[DFT (r2SCAN)] PdSi2 (space group Pa-3): magnetic moment per formula unit = 0.00 μB
[DFT (r2SCAN)] Rb2CuVO4 (space group P21/c, No. 14): magnetic moment per formula unit = 0.00 μB
[DFT (r2SCAN)] Ti6Si8TeS (space group Imm2, No. 44): magnetic moment per formula unit = 0.00 μB
[r²SCAN+rVV10] Nb2SeS5 (space group P-1): magnetic moment per formula unit = 0.00 μB
[r²SCAN+rVV10] Cs2KCu2Br6 (space group C2/m): magnetic moment per formula unit = 1.00 μB
[DFT (PBE)] 3R beta-In2Se3: magnetic moment per formula unit = 0.00 μB
[r²SCANh] Li5AgS3 (space group Imm2): magnetic moment per formula unit = 0.00 μB
[vdW-DF3-opt2] CdCl2-type NiI2 (space group R-3m) (remark: in its own antiferromagnetic order): magnetic moment per formula unit = 0.00 μB
[HSEsol] Y7MoSi8O28 (space group P1, No. 1) (remark: the magnetic order is undecided): magnetic moment per formula unit = 3.00 μB
[DFT (r2SCAN)] perovskite CsCdF3: magnetic moment per formula unit = 0.00 μB
[DFT (PBEsol)] Fe2TaGe (space group Fm-3m) (remark: other calculations of this phase find no net moment): magnetic moment per formula unit = 1.0 μB
[DFT (r2SCAN)] Ba3ZnON2 (space group P4/mmm, No. 123): magnetic moment per formula unit = 0.00 μB